Calculated properties

compound, space group, method, ΔHf [eV per atom]
monoclinic Ga3 In3 S1 Se5, #8, SevenNet-0+D3(BJ) (machine-learned potential), -0.5
orthorhombic Ag7 Mg2 Zn2, #44, r2SCAN, 0.0
LaTlSe2, P63/mmc, PBEsol, -1.4
monoclinic Au1 Sb1 Te1, #15, r2SCAN, -0.1
tetragonal Cl2 Cu3 O4 Ra2, #139, r²SCAN+U, -1.8
monoclinic Al1 Cu1 S1 Te1, #9, HSE06, -0.7
AgCuCdSnSe4, I-4, HSE06, -0.5
LaZn3, P63/mmc, PBEsol, -0.3
Mn(SO4)(OH), C2/c, r²SCAN+U, -1.6
orthorhombic F1 H1 Mg1 O1, #62, HSE06, -2.5
tetragonal N3 Ta1 V2, #123, r2SCAN, -0.7
TiFe2Cr, P4/mmm, PBEsol, -0.1